Calculated properties

Task: estimate the DFT-r2SCAN result for Cr5B3 (space group I4/mcm, tetragonal).
Answer: formation energy per atom -0.28 eV/atom
Measurements on it find a formation enthalpy of -248.9 kJ/mol (tetragonal, 298 K).

Task: estimate the DFT-r2SCAN result for AlCuHo (space group P-62m, hexagonal).
Answer: width of the hyperbolic region 0.00 eV and average imaginary part of the interband relative permittivity (800–2500 nm) 32

Q: What does DFT-HSE06 give for holes in DyVO4 (space group I41/amd)?
A: The max. power factor/τ (T = 300 K) is 15 ×10¹⁰ W/(m K² s), the max. power factor/τ (T = 600 K) is 42 ×10¹⁰ W/(m K² s) and the max. power factor/τ (T = 900 K) is 58 ×10¹⁰ W/(m K² s).

Q: What does DFT-r2SCAN give for Ag2In2SiS6 (space group Cc) (at 300 K)?
A: The median mean free path of heat carriers is 46 nm, the median phonon group velocity (heat-carrying modes) is 1.7 km s⁻¹ and the median heat-carrier lifetime is 22 ps.

Task: estimate the r²SCAN+rVV10 result for BeZn3Te4 (space group P-43m, cubic) (remark: without LO-TO splitting).
Answer: highest-frequency Γ mode without LO–TO splitting 420 cm-1

Task: estimate the DFT-r2SCAN result for ZnBi2O6 (space group P-31m, trigonal).
Answer: electron effective mass for density of states calculations 0.12 m_e, conduction-band effective DOS at 300 K 9.8e+17 per cm³, ΔE to next CB 3.17 eV, effective hole mass 3.7 m_e, hole density-of-states effective mass 13 m_e and effective DOS Nv (T = 300 K) 1.2e+21 per cm³

Q: What does DFT-r2SCAN give for ordered Sr0.5Ca0.5GaSi (space group P63/mmc, hexagonal)?
A: The maximum phonon energy is 44 meV.

Task: estimate the DFT-r2SCAN result for ordered In0.5Ga0.5As0.25P0.25Sb0.5 (space group P2, monoclinic) (2 + 2 superlattice).
Answer: ρ 5.342 g/cm³, mean nearest-neighbour distance 2.550 Å, lattice parameter a 6.098 Å, b-axis lattice constant 6.064 Å, unit-cell parameter c 12.08 Å and conventional unit cell angle β 90.00 °

Q: What does DFT-r2SCAN give for Al3Cu2Co (space group P4/mmm, tetragonal)?
A: The λ at the reflectance dip is 410 nm and the reflectance at the local minimum of the reflection spectrum is 52 %.

Task: estimate the MACE-MPA-0+D3(BJ) (machine-learned potential) result for ZnCd2Mg3Se6 (space group P3m1, trigonal).
Answer: formation energy per atom -0.92 eV/atom

Task: estimate the Boltzmann equation in r²SCAN+U result for Nb2Cu2O7 (space group P-1, triclinic).
Answer: κC/(κP + κC) at T = 300 K (r2SCAN+U phonon BTE) 29.78 % and r2SCAN+U BTE mode-averaged phonon linewidth normalized by frequency at 300 K 4.00 %

Task: estimate the DFT-PBEsol result for Ga2Na2OSe3 (space group C2, monoclinic).
Answer: electron band mass 0.22 m_e

Q: What does DFT-r2SCAN give for Al4AgY5 (space group P4/mmm, tetragonal)?
A: The density of states at the Fermi level is 0.52 per eV per atom.

Task: estimate the r²SCAN with HSE06 band edges result for a native Ga interstitial in ordered Ga0.75Al0.25N (space group P-43m, cubic) (in the growth that favours it most).
Answer: defect formation energy ΔHD,q (q = 0, EF = EV) 10.04 eV and defect formation energy ΔHD,q (q = -1, EF = EV) 13.39 eV

Q: What does DFT-r2SCAN give for RhPt2 (space group P-3m1)?
A: The B is 237 GPa.

Q: What does DFT-HSE06 give for ScRb3Te3 (space group C2/m, monoclinic) (temperature: 300)?
A: The lattice thermal conductivity along the c axis at 300 K (BTE, HSE06) is 0.29 W/m-K.

Task: estimate the r²SCAN with HSE06 band edges result for As replacing Si in β-Si3N4 (remark: further charges may be stable).
Answer: trap level Et − Ev (+/−) 3.10 eV, trap depth Ec − Et (+/−) 2.67 eV, trap level Et − Ev (−/3−) 4.95 eV and trap depth Ec − Et (−/3−) 0.82 eV

Task: estimate the r²SCAN with spin–orbit coupling result for holes in SrTeO3·H2O (space group P21/c) (remark: The holes are so heavy that they may hop rather than move in bands, which the calculation assumes).
Answer: Seebeck coefficient at 900 K and a carrier concentration of 1e+18 cm⁻³ 798 μV/K, Seebeck coefficient at 900 K and a carrier concentration of 1e+19 cm⁻³ 600 μV/K, Seebeck coefficient at 900 K and a carrier concentration of 1e+20 cm⁻³ 402 μV/K and Seebeck coefficient at 900 K and a carrier concentration of 1e+21 cm⁻³ 204 μV/K

Task: estimate the DFT-r2SCAN result for ScZr2TiBi2 (space group I4mm).
Answer: shear modulus 24.9 GPa, Young's modulus (Y) 67.0 GPa, Poisson's ratio 0.35, ρ 8.07 g/cm³, B 70.5 GPa and universal anisotropy factor AU 1.7

Q: What does DFT-r2SCAN give for Zn substituting for In in InGa3P4 (space group Amm2) (1 in 4)?
A: The lattice parameter a is 3.892 Å, the b-axis lattice constant is 7.833 Å, the unit-cell parameter c is 11.12 Å, the average nearest-neighbor distance at the 4-coordinate dopant site is 2.339 Å and the relative variation of the volume per atom is -1.877 %.

Task: estimate the r²SCAN+rVV10 with HSE06 band edges result for P-4m2 InGaAs2(001) [zincblende (100)] on Fm-3m NaBr(100).
Answer: valence band lineup (InGaAs2 measured from NaBr) 3.01 eV and conduction band lineup (InGaAs2 measured from NaBr) -1.76 eV

Task: estimate the revPBE+D3, Reuss's bound, as under hydrostatic pressure result for PdCrO2 (space group R-3m).
Answer: bulk elastic modulus 157 GPa

Task: estimate the PET-OMat-S (machine-learned potential) result for In2Ag2MgSr (space group P-3m1, trigonal).
Answer: formation energy per atom -0.30 eV/atom

Task: estimate the DFT-r2SCAN result for Cu3AsSe2S2 (space group C2) (remark: may be too low, without LO-TO splitting).
Answer: upper limit of the phonon spectrum 310 cm-1